Calculated properties

Task: estimate the the study of a defect (r2SCAN, against HSE06's band edges) result for a B-on-Si substitution in MgCdSi<sub>2</sub>P<sub>4</sub> (I-4).
Answer: ΔH<sub>f</sub> of the defect at E<sub>F</sub> = E<sub>VBM</sub> + E<sub>g</sub>/2 in its most favorable growth limit 1.52 eV

Task: estimate the HSE06 hybrid DFT result for ordered Mg<sub>0.5</sub>Zn<sub>0.5</sub>Se (Cmmm) (1/1 superlattice).
Answer: computed band-gap energy 2.90 eV

Task: estimate the r2SCAN+rVV10 result for C<sub>6</sub>H<sub>6</sub>CoN<sub>8</sub>O<sub>4</sub> (C2/c).
Answer: bandgap pressure coefficient α<sub>P</sub> -33.0 meV/GPa, computed band gap volume deformation potential 0.84 eV, computed volume deformation potential of the minimum direct band gap 0.54 eV, slope of ln(magnetic moment) vs. ln(volume) -0.02 and B 25.6 GPa

Q: What does r2SCAN + SOC give for Rb<sub>3</sub>ZnCl<sub>5</sub> (I4/mcm)?
A: The E<sub>g</sub> (r2SCAN+SOC) is 5.02 eV.

Q: What does r2SCAN meta-GGA give for InRuO<sub>4</sub> (P2/c) (remark: without LO-TO splitting)?
A: The top zone-centre optical mode is 761 1/cm.

Task: estimate the r2SCAN meta-GGA result for Hf<sub>3</sub>Pd<sub>2</sub>Zn<sub>7</sub> (R-3m).
Answer: net spin moment μ<sub>S</sub> from a spin-orbit calculation 2.28 μB per formula unit

Task: estimate the r2SCAN meta-GGA result for Mn7ScS8 (Fm-3m).
Answer: volume per atom 17.4 Å^3/atom

Task: estimate the r2SCAN meta-GGA result for Ba2Ni2Au (Immm).
Answer: Ba 5p electron count per atom (filled states) 6.0, band center ε_5p − E<sub>F</sub> of occupied Ba states -13.94 eV, Ni 3d electron count per atom (filled states) 9.1, band center ε_3d − E<sub>F</sub> of occupied Ni states -1.23 eV, Au 5d electron count per atom (filled states) 9.7 and band center ε_5d − E<sub>F</sub> of occupied Au states -4.83 eV

Task: estimate the r2SCAN+rVV10 result for Ca<sub>3</sub>SbP (Pmmn).
Answer: shear modulus 29.1 GPa, Young modulus 72.0 GPa, Poisson ratio 0.24, D<sub>calc</sub> 3.17 g/cm^3, B 45.0 GPa and universal anisotropy 0.34

Task: estimate the RPBE result for a (100)-oriented ThPd<sub>5</sub>Cd<sub>2</sub> surface (Pbam).
Answer: surface energy per unit area 0.53 J m⁻²

Q: What does r2SCAN+rVV10 give for rock-salt hafnium carbide?
A: The effective isotropic shear modulus μ is 198 GPa, the polycrystalline Young's modulus E is 470 GPa, the aggregate Poisson's ratio is 0.186, the C<sub>11</sub> is 534 GPa, the C<sub>12</sub> is 108 GPa and the C<sub>13</sub> is 108 GPa.
Experimentally, it has a shear modulus of 179 GPa (ceramic, 298 K, self-bonded sintered compact), a Young's modulus of 425 GPa (face-centered cubic), a Poisson's ratio of 0.18 (cubic), a C11 of 500 GPa (B1 NaCl, 298 K) and a C12 of 114 GPa (B1 NaCl, 298 K).

Q: What does r2SCAN meta-GGA give for NiPdCuGa (F-43m)?
A: The E<sub>f</sub> is -0.31 eV per atom.

Q: What does r2SCAN+rVV10 give for BaGeSe3 (Cmce)?
A: The volume per atom is 28.9 Å^3/atom.

Task: estimate the r2SCAN meta-GGA result for La<sub>2</sub>PtCu<sub>2</sub> (C2/m).
Answer: L* 74, CIELAB a* 7, b* coordinate in CIELAB colour space 6 and chroma C* 9

Q: What does DFT-LDA give for Ba3Lu2Se6 (I4/mmm)?
A: The conduction-band effective mass is 0.79 mₑ.

Task: estimate the r2SCAN meta-GGA result for Rh3Tl2S2 (R-3m).
Answer: volume per atom 18.9 Å^3/atom

Task: estimate the BEEF-vdW result for AgAu<sub>3</sub>Cu<sub>2</sub>Ga<sub>4</sub> (Amm2) (remark: doubtful: it includes the strain energy of another functional's geometry).
Answer: E<sub>f</sub> -0.03 eV per atom

Task: estimate the r2SCAN meta-GGA result for Hf<sub>3</sub>ZrTa<sub>2</sub>N<sub>6</sub> (C2) (remark: doubtful: the cell and its end members may not have kept one structure).
Answer: energy of mixing ΔE<sub>mix</sub> (reference states: Hf<sub>2</sub>TaN<sub>3</sub> and Zr<sub>2</sub>TaN<sub>3</sub>, both in space group Immm) -3.126 meV per atom

Q: What does r2SCAN+rVV10 give for Bi(0001)/cubic ZnS(100)?
A: The shortest nearest-neighbor distance across the interface is 2.82 angstrom and the interface dipole potential is -0.693 eV.

Q: What does r2SCAN meta-GGA give for AgPdSe<sub>3</sub> (C2/m)?
A: The Ag 4d projected DOS at the Fermi level (states/eV per Ag atom) is 0.053, the Pd 4d projected DOS at the Fermi level (states/eV per Pd atom) is 0.47 and the Se 4p projected DOS at the Fermi level (states/eV per Se atom) is 0.34.

Task: estimate the r2SCAN meta-GGA result for La<sub>5</sub>Ni<sub>2</sub>Au<sub>5</sub> (C2/m).
Answer: L* 80, CIELAB a* 1, b* coordinate in CIELAB colour space 2 and chroma C* 3

Task: estimate the r2SCAN meta-GGA result for garnet-type Ca<sub>3</sub>Tm<sub>2</sub>Ge<sub>3</sub>O<sub>12</sub>.
Answer: D<sub>calc</sub> 5.59 g/cm^3 and E<sub>hull</sub> (compound itself excluded from the hull) -32 meV per atom

Task: estimate the r2SCAN meta-GGA result for LaAu9Bi2 (R-3m).
Answer: resistivity–mean free path product along the worst axis 30.2 ×10⁻¹⁶ Ω m²

Q: What does r2SCAN meta-GGA give for the (111) surface of In4SiS4 (Pa-3) (remark: may be polar)?
A: The surface energy per unit area is 0.69 J m⁻².

Task: estimate the r2SCAN meta-GGA result for La<sub>2</sub>Ag<sub>3</sub>AuAl<sub>4</sub> (P-4m2).
Answer: DOS at E<sub>F</sub> with SOC 0.59 per eV per atom

Task: estimate the HSE06 hybrid DFT result for Y2Rh2Sn (Immm).
Answer: computed band-gap energy 0.00 eV

Task: estimate the MACE-MPA-0 (machine-learned potential) result for Ti<sub>2</sub>CuAl<sub>2</sub> (I4mm).
Answer: compression modulus 131 GPa

Task: estimate the r2SCAN meta-GGA result for Co3Si (Fm-3m).
Answer: bare Drude plasma energy 6.63 eV, lowest plasmon energy ħω_pl 19.95 eV, solar absorptance of an opaque sample 41 %, luminous transmittance of a 10 nm thick film 15 % and interband ε<sub>2</sub> averaged over 800–2500 nm 7.0

Task: estimate the r2SCAN meta-GGA result for CaRhSi (P21/c).
Answer: real relative permittivity (n² − k²) at 633 nm -0.68 and imaginary part of the dielectric constant at a wavelength of 633 nm 16

Q: What does r2SCAN+U+rVV10 give for Cu<sub>2</sub>AlBr<sub>6</sub> (C2/m)?
A: The computed band-gap energy is 0.45 eV.

Task: estimate the r2SCAN+U result for Ca2TiVO6 (P21/c) (remark: the magnetic order is undecided).
Answer: net spin moment 0.00 μB per atom

Q: What does HSE06 hybrid DFT give for Ge on Si's site next to interstitial Ni in diamond cubic Si (Fd-3m) (remark: Ge_Si–Ni_i(0) is lower with its parts further apart)?
A: The complex binding energy (energy cost of separating the pair) for Ge<sub>Si</sub><sup>0</sup> + Ni<sub>i</sub><sup>0</sup> → (Ge<sub>Si</sub>–Ni<sub>i</sub>)<sup>0</sup> is -0.10 eV.